First-principles data

CHGNet 0.3.0 (machine-learned potential) predicts that LiCl in P63mc has a cell volume V (Z = 2) of 86.28 Å³. DFT-PBEsol gives orthorhombic Fe₆Sn₃Si₂Ge in Immm a cell volume V (24 atoms) of 306.1 Å³. PET-MAD-S 1.6 (machine-learned potential) gives perovskite-type ScRh₃B a cell volume V of 68.69 Å³, a number of formula units Z of 1 and a volume per atom of 13.74 Å³. HISS gives CoAl in P213 a cell volume V of 91.64 Å³ and a number of atoms in the cell of 8. r2SCAN+rVV10 gives LiRhCl4 in P2/m a cell volume V of 119.9 Å³ and a number of formula units Z of 1. r2SCAN+rVV10 gives tetragonal NbV₃Cr₂Co₂ in I4mm (remark: doubtful) a cell volume V of 203.8 Å³ and a number of formula units Z of 2. r2SCAN+U gives triclinic Sr₂Fe₂(PO₄)₃F₂ in P1̄ a cell volume V (42 atoms) of 540.5 Å³. DFT (LDA) gives SiSe2 in P3221 a cell volume V (9 atoms) of 215.9 Å³. PET-OMat-S (machine-learned potential) predicts that tetragonal Ti₂WGe₂ in P4/mbm has a cell volume V (10 atoms) of 157.2 Å³. DFT-r2SCAN gives Sc16Pt7Ge8 in P1 a cell volume V (Z = 1) of 609.8 Å³. SevenNet-0 (machine-learned potential) predicts that rhombohedral FeZnTe₂ in R3m (remark: not the ground state) has a cell volume V (hexagonal axes, Z = 3) of 346.0 Å³. r2SCAN+rVV10 gives orthorhombic Ba₇SbSe₅ in Cmcm a cell volume V of 2005 Å³ and a number of atoms in the cell of 52. DFT-r2SCAN predicts that orthorhombic ordered MgSb₀.₅P₁.₅ in Cmc2₁ has a cell volume V of 597.5 Å³, a number of atoms in the cell of 24 and a volume per atom of 24.90 Å³. DFT-r2SCAN gives rhombohedral BaAl₂O(BO₃)₂ in R32 a cell volume V (hexagonal axes) of 535.7 Å³, a number of formula units Z of 3 and a volume per atom of 14.88 Å³. DFT (LDA) gives rock-salt tin arsenide in Fm3̄m a cell volume V (Z = 4) of 186.5 Å³. DFT-PBEsol gives rhombohedral Lu₂GaAlO₆ in R3 a cell volume V (hexagonal axes) of 316.5 Å³ and a number of formula units Z of 3. DFT-HSE06 gives orthorhombic InGa₅NPSb₄ in Pmm2 a cell volume V of 295.1 Å³, a number of atoms in the cell of 12 and a volume per atom of 24.59 Å³. DFT-HSE06 predicts that tetragonal La₂Ir₄GaGe₃ in P4̄m2 has a cell volume V of 185.6 Å³ and a number of atoms in the cell of 10. DFT-r2SCAN gives hexagonal CrCoGe in P6₃/mmc (remark: doubtful) a cell volume V of 75.69 Å³ and a number of atoms in the cell of 6. PET-MAD-S 1.6+D3(BJ) (machine-learned potential) predicts that bcc selenium hexafluoride in Im3̄m has a cell volume V of 208.9 Å³, a number of formula units Z of 2 and a volume per atom of 14.92 Å³. CHGNet 0.3.0 (machine-learned potential) predicts that Fe2PBi in P-6m2 has a cell volume V (Z = 1) of 64.71 Å³. MACE-MPA-0 (machine-learned potential) gives trigonal USb₂O₆ in P3̄m1 a cell volume V (9 atoms) of 121.4 Å³ and a volume per atom of 13.49 Å³. DFT-r2SCAN predicts that hexagonal Sr₅InAl₅ in P6̄m2 has a cell volume V (Z = 1) of 322.0 Å³ and a volume per atom of 29.27 Å³. DFT-r2SCAN predicts that AcRh2Si2 in I4/mmm has a cell volume V (10 atoms) of 189.4 Å³. DFT-PBEsol gives Sr3WO6 in R-3 a cell volume V (hexagonal axes) of 948.9 Å³ and a number of formula units Z of 6. PET-OMat-S (machine-learned potential) gives cubic Ta₇Ir in Im3̄m a cell volume V (16 atoms) of 281.3 Å³ and a volume per atom of 17.58 Å³. DFT-r2SCAN gives rhombohedral Li₇TlCo₈C₃₂O₃₂ in R3m a cell volume V (hexagonal axes) of 4154 Å³ and a number of atoms in the cell of 240. HSE06+D3 gives rhombohedral ZnPS₃ in R3̄ a cell volume V (hexagonal axes, 30 atoms) of 602.0 Å³. EAM (force field) gives orthorhombic PtAl in Pmmn (remark: doubtful: it relaxed to a cell whose proportions differ from the given one's by over 8%) a cell volume V of 60.90 Å³, a number of formula units Z of 2 and a volume per atom of 15.22 Å³. DFT (LDA) gives tetragonal IrRhIn₂ in P4/mmm a cell volume V (Z = 1) of 64.82 Å³. DFT-r2SCAN predicts that rhombohedral Ti₄SiC₃ in R3̄m has a cell volume V (hexagonal axes) of 279.1 Å³ and a number of formula units Z of 3. DFT-PBEsol predicts that rhombohedral ordered K₀.₅Na₀.₅I in R3̄m has a cell volume V (hexagonal axes, 12 atoms) of 450.2 Å³ and a volume per atom of 37.52 Å³.